Pd2AgZn9 (P4/mmm) was studied in r2SCAN, where its second-order elastic constant C11 equals 145 GPa, its second-order elastic constant C12 equals 95.7 GPa, its second-order elastic constant C13 equals 118 GPa, its second-order elastic constant C33 equals 133 GPa, its second-order elastic constant C44 equals 67.2 GPa and its second-order elastic constant C66 equals 57.3 GPa.

Within r2SCAN, YFe6Ga6 (011) (Immm) (outermost layer 2 Ga, subsurface Fe) is found to have a work function of 4.67 eV.

MnScPaO6 (P312) was studied in HSE06, where its magnitude of the largest Mn magnetic moment within atomic spheres equals 2.64 μ_B.

cadmium germanium nitride (I-42d) was studied in HSE06, where its average volume per atom equals 13.0 Å³/atom.

ScFeOs (Imma) was studied in r2SCAN, where its magnetic moment at the Sc site equals -0.35 μ_B, its magnetic moment at the Fe site equals 2.74 μ_B and its magnetic moment at the Os site equals 0.34 μ_B.

Within r2SCAN, SrCa2Ag6 (P6/mmm) is found to have an electric field gradient (EFG) Vzz at strontium nuclei of 1.12 ×10²¹ V/m², a strontium electric field gradient (EFG) asymmetry parameter of 0.00, a Sr quadrupolar coupling constant CQ (absolute value) of 8.23 MHz, a highest-frequency Sr NQR line of 1.37 MHz, an electric field gradient (EFG) Vzz at calcium nuclei of -0.44 ×10²¹ V/m² and a calcium electric field gradient (EFG) asymmetry parameter of 0.00.

Within r2SCAN, BaAuGe (P-6m2) is found to have a Ba 5d partial density of states at the Fermi level per eV per Ba atom of 0.60, an Au 5d partial density of states at the Fermi level per eV per Au atom of 0.21, a Ge 4s partial density of states at the Fermi level per eV per Ge atom of 0.026 and a Ge 4p partial density of states at the Fermi level per eV per Ge atom of 1.36.

ilmenite AgSbO3 (R-3) was studied in a fit to the RPA's screening (on r²SCAN's bands), where its range-separation parameter μ equals 1.41 Å⁻¹.

copper divanadate (P-1) (T/K = 300) was studied in r2SCAN, where its size of cubic forces relative to harmonic forces in per cent for classical thermal motion equals 16, its percentage contribution of four-phonon processes to the scattering of heat-carrying phonons equals 16 and its coherences' conductivity κC as a percentage of total lattice thermal conductivity equals 19.

Within r2SCAN, Tb3WO6(BO3) (P63) is found to have a shortest B–O distance of 1.37 angstrom, a shortest W–O distance of 1.87 angstrom and a shortest Tb–O distance of 2.26 angstrom.

BaRh3As2 (C2/m) was studied in r2SCAN, where its free-carrier plasma frequency equals 2.58 eV, its rms electron group velocity at EF equals 2.99 ×10⁵ m/s, its ρλ equals 23.9 ×10⁻¹⁶ Ω m², its minimum unscreened plasma frequency equals 1.52 eV, its maximum Drude plasma frequency equals 3.09 eV and its ρ0λ along the best axis equals 16.9 ×10⁻¹⁶ Ω m².

Within r2SCAN, K3Au5In (Imma) is found to have an electric field gradient (EFG) Vzz at indium nuclei of 5.99 ×10²¹ V/m², an indium electric field gradient (EFG) asymmetry parameter of 0.97, an In quadrupolar coupling constant CQ (absolute value) of 112 MHz and a highest-frequency In NQR line of 17.2 MHz.